crystal & space group & method & total magnetic moment per atom [Bohr magnetons per atom] \\
\hline
Ta2FeGa3 & P63/mmc & r²SCAN & 0.0 \\
Ge2W9O27 & Cm & r²SCAN+U & 0.0 \\
Cr2Al9 & P21/c & PBEsol+SOC & 0.1 \\
Ba6Ni5O15 & R32 & GGA-PBEsol & 0.1 \\
dithorium trisulfide (Th2S3) & Pnma & BEEF-vdW & 0.0 \\
Sr2O(SO4) & C2/m & r²SCAN & 0.0 \\
CsScMnI6 & P312 & MGGAC & 0.6 \\
RbPtTeO6 & P312 & r²SCAN & 0.1 \\
V3Te2Se & P63/mmc & r²SCAN+rVV10 & 0.0 \\
NbMnFe & Imma & r²SCAN & 0.0 \\
PbMg15Zn8Se16S8 & P1 & r²SCANh & 0.0 \\
BaZrWN4 & P212121 & r²SCAN & 0.0 \\